Simulation summary

PBEsol predicts that MgGaAlO₄ (Imma, no. 74) (in the MgInAlO₄ lattice) has a lowest zone-center optical phonon frequency (negative if imaginary) of 138.0 1/cm. the bands' velocities (r2SCAN, with PBEsol's spin-orbit correction) predicts that YTa₂C₃ (P3̄m1, no. 164) (spin-orbit: if heavy) has a Drude plasma frequency from r2SCAN, SOC-corrected where applicable of 4.96 eV. PBEsol gives Ag₂HgGeS₃Te (Cm, no. 8) (+3% biaxial strain parallel to (001), zero out-of-plane strain) a lowest zone-center optical phonon frequency (negative if imaginary) of 25.27 1/cm. r2SCAN gives Ti₂RhPd₂ (Cmcm, no. 63) an unscreened Drude plasma energy of 3.92 eV, a minimum Drude plasma frequency over polarization directions of 2.41 eV, a lowest plasmon excitation energy of 11.17 eV, a solar absorptance of an opaque sample of 48 %, a light transmittance τv of a 10 nm layer of 20 % and a spectral extent of optical hyperbolicity of 0.00 eV. r2SCAN+rVV10 gives Be₆BPO₄N₄ (Pmn2₁, no. 31) a computed electronic band gap of 5.71 eV. HSE06 predicts that CuSe₄S₂Br₂ (P1̄, no. 2) has a computed lowest direct bandgap of 1.40 eV. r2SCAN+rVV10 gives cubic ZnSe(110) deposited on tetragonal Ga₂AsP(100) [zincblende (110)] a work of separation (WoS) of 1.54 J/m^2, a d_min (film–substrate) of 2.32 Å and an interfacial dipole of -0.0608 eV. r2SCAN+rVV10 gives C₂₆H₂₀N₂O₄S₄ (P1̄, no. 2) an average volume per atom of 10.4 Å³ per atom. r2SCAN predicts that Sr3In2F12 (P4/mbm) has an E_hull of 16 meV atom⁻¹, a cohesive energy of 4.80 eV/atom and a mass per unit volume of 5.27 g/cc. r2SCAN gives U(BH₄)₃ (Fm3̄c, no. 226) an E_hull of 0.0 meV atom⁻¹, a cohesive energy of 3.51 eV/atom, a mass per unit volume of 2.56 g/cc and a formation energy E_f calculated with spin–orbit coupling (SOC) of -0.249 eV/atom. r2SCAN+rVV10 predicts that BaSrNiZn (R3m, no. 160) has a mean Ba Bader volume of 40.8 Å³, a mean Sr Bader volume of 38.1 Å³, a mean Ni Bader volume of 27.2 Å³ and a mean Zn Bader volume of 24.7 Å³. HSE06 gives Ba₂CdCu (R3m, no. 160) (in the Ba₂AgCu lattice) a lowest zone-center optical phonon frequency (negative if imaginary) of 43.72 1/cm.